First-principles data

r2SCAN+rVV10 with HSE06 band edges predicts that the tetragonal AgInSe₂(110)/tetragonal GeO₂(100) interface has a ΔE_v (AgInSe₂ relative to GeO₂) of 2.90 eV and a ΔE_c (AgInSe₂ relative to GeO₂) of 0.03 eV.
r2SCAN gives Ba₂Pt₁₂Ga₇ (P-6) a ρλ along the worst axis of 29.5 ×10⁻¹⁶ Ω m².
AK13 gives Zr₂SnS₆ (P-3m1) an electron effective mass of 0.82 mₑ.
r2SCAN gives NiCu(10-11) surface (R-3m) (outermost layer Cu, subsurface Ni) an isotropic part of the surface stress tensor (positive for tension) of 1.5 N/m.